Calculated properties

DFT (PBEsol) predicts that Sc$_{4}$AsSe$_{4}$ (I4/m) has a bulk modulus B$_{0}$ of 68 GPa.

r2SCAN+rVV10 predicts that BaThBr$_{6}$ (Pmma) has a bulk modulus B$_{0}$ of 30 GPa.

PET-MAD-S 1.6 (machine-learned potential) predicts that In$_{2}$Sn$_{2}$IBr$_{5}$ (Cm) has a bulk modulus B$_{0}$ of 10 GPa.

PET-OMat-S (machine-learned potential) gives RbLiTe (P4/nmm) a bulk modulus B$_{0}$ of 18 GPa.

r2SCAN meta-GGA gives Ho$_{2}$Ta$_{2}$C$_{3}$ (C2/m) a bulk modulus B$_{0}$ of 167 GPa.

r2SCAN meta-GGA predicts that Hf$_{2}$TiPt$_{9}$ (P4/mmm) has a bulk modulus B$_{0}$ of 253 GPa.

r2SCAN meta-GGA gives Gd$_{2}$Ru$_{3}$Al (P6$_{3}$/mmc) a bulk modulus B$_{0}$ of 138 GPa.

DFT (PBEsol) predicts that MgCu$_{2}$Zn (Fm$\bar{3}$m) (lattice parameters set to MgAg$_{2}$Zn values) has a bulk modulus B$_{0}$ of 37 GPa.

r2SCAN meta-GGA gives Rh$_{4}$Ir$_{2}$Pt$_{3}$ (C2/m) a bulk modulus B$_{0}$ of 298 GPa.

r2SCAN meta-GGA gives Cu3RhO6 (R3) a bulk modulus B$_{0}$ of 210 GPa.

r2SCAN meta-GGA predicts that TaMoC (P31m) has a bulk modulus B$_{0}$ of 298 GPa.

PET-MAD-S 1.6+D3(BJ) (machine-learned potential) gives Sr4Cl3FAt4 (I-42m) a bulk modulus B$_{0}$ of 27 GPa.

r2SCAN meta-GGA predicts that MgHf2Os (Fm-3m) has a bulk modulus B$_{0}$ of 152 GPa.

r2SCAN meta-GGA gives Sc4BiSbSe2 (P2/m) a bulk modulus B$_{0}$ of 75 GPa.

DFT (PBEsol) gives CoNi$_{2}$Sn$_{4}$ (R$\bar{3}$m) a bulk modulus B$_{0}$ of 115 GPa.

PET-MAD-S 1.6 (machine-learned potential) predicts that YCuZnAl (R3m) has a bulk modulus B$_{0}$ of 78 GPa.

r2SCAN meta-GGA predicts that Mg$_{6}$AgGa$_{5}$ (Cmmm) has a bulk modulus B$_{0}$ of 57 GPa.

MS2 predicts that rocksalt BaO (Fm$\bar{3}$m) has a bulk modulus B$_{0}$ of 75 GPa. When it is measured, the bulk modulus is 66.2 GPa (halite, 298 K, isothermal, K' fixed at 5.7).

r2SCAN meta-GGA gives HfMnCo (Imma) a bulk modulus B$_{0}$ of 139 GPa.

MACE-MPA-0+D3(BJ) (machine-learned potential) gives RbCdIrCl6 (P312) a bulk modulus B$_{0}$ of 16 GPa.

r2SCAN meta-GGA gives Pt8Ga (I4/mmm) a bulk modulus B$_{0}$ of 260 GPa.

r2SCAN meta-GGA predicts that CoCu$_{6}$ (R$\bar{3}$) has a bulk modulus B$_{0}$ of 159 GPa.

DFT (PBEsol) gives V3Fe4Ga (Pmmm) a bulk modulus B$_{0}$ of 242 GPa.

r2SCAN meta-GGA gives ZrTiTe (Pnma) a bulk modulus B$_{0}$ of 125 GPa.